First-principles data

r²SCAN+rVV10 gives Ba<sub>2</sub>ZnHfS<sub>5</sub> (space group No. 36) (at 300 K) a frequency at 50% cumulative lattice thermal conductivity of 37 cm⁻¹ and a frequency at 90% cumulative lattice thermal conductivity of 98 cm⁻¹. r²SCAN predicts that ScRuH<sub>3</sub> (space group No. 36) has a density of states effective mass for electrons of 5.3 m₀, an effective conduction band density of states (300 K) of 3.1e+20 cm⁻³, an energy difference between the first and second conduction bands of 0.00 eV, a m<sub>h</sub>* of 2.8 m₀, a m<sub>dh</sub>* of 5.5 m₀ and an effective density of states for holes at T = 300 K of 3.2e+20 cm⁻³. r²SCAN predicts that Y4Ni3Si (space group Pmm2) has a 44 component of the elastic stiffness tensor in Voigt notation of 31.3 GPa, a 55 component of the elastic stiffness tensor in Voigt notation of 22.6 GPa and a 66 component of the elastic stiffness tensor in Voigt notation of 39.5 GPa. r²SCAN predicts that V<sub>4</sub>Co<sub>5</sub>Sb<sub>5</sub>(312) surface (space group No. 82) (Co-terminated, with V<sub>4</sub>Co<sub>3</sub>Sb<sub>4</sub> beneath) has a workfunction of 4.43 eV. r²SCAN predicts that NbMo15 (space group Pm-3m) (remark: metallic, and in good metals electrons carry most of the heat) has a ratio of bulk to shear moduli (K/G) of 2.19, a longitudinal acoustic velocity of 6.52 km s⁻¹, a sound velocity v<sub>T</sub> (shear mode) of 3.48 km s⁻¹, an average speed of sound of 3.88 km s⁻¹, a Debye temperature (Θ<sub>D</sub>) of 461 K and a minimum lattice thermal conductivity κ<sub>min</sub> of 1.2 W/mK. r²SCAN gives Mg2Pd3O8 (space group C2/m) (at 300 K) a third- to second-order force ratio F<sub>3</sub>/F<sub>2</sub> in percent at classical thermal displacements of 14, a % of heat-carrying phonon scattering from 4ph processes of 3 and a coherence contribution to lattice thermal conductivity in percent of 1. r²SCAN with HSE06 band edges predicts that Al incorporated on the Zn sublattice (Al<sub>Zn</sub>) in stannite-type copper zinc silicon sulfide has a transition level ε(+/0) measured from the VBM of 2.29 eV, a transition level ε(+/0) measured down from the CBM of 0.25 eV, a transition level ε(0/−) measured from the VBM of 2.42 eV and a transition level ε(0/−) measured down from the CBM of 0.12 eV. HSE gives Ta<sub>2</sub>Ni (space group No. 139) an E<sub>form</sub> of -0.06 eV per atom. r²SCAN+U gives In3UBr6 (space group P21/c) an energy above the hull (EAH) of 27 meV atom⁻¹ and a mass per unit volume of 4.75 g/cm^3. r²SCAN gives Fe<sub>2</sub>Pd<sub>8</sub>Au (space group No. 12) a 46 component of the elastic stiffness tensor in Voigt notation of 2.0 GPa. r²SCAN gives MgCu<sub>5</sub>Ga<sub>2</sub> (space group No. 123) (remark: metallic, and in good metals electrons carry most of the heat) a ratio of bulk to shear moduli (K/G) of 2.81, a longitudinal acoustic velocity of 4.78 km s⁻¹, a sound velocity v<sub>T</sub> (shear mode) of 2.35 km s⁻¹, an average speed of sound of 2.64 km s⁻¹, a Debye temperature (Θ<sub>D</sub>) of 335 K and a minimum lattice thermal conductivity κ<sub>min</sub> of 0.96 W/mK. r²SCAN gives Ba<sub>2</sub>Nb<sub>2</sub>O<sub>7</sub> (space group No. 12) an electron Fröhlich coupling constant of 2.72, a polaronic binding energy of a conduction electron of 138 meV, an effective mass of the electron polaron of 1.0 m₀, a dimensionless Fröhlich hole–phonon coupling constant of 6.36 and an effective LO phonon energy ħω_LO of 49 meV.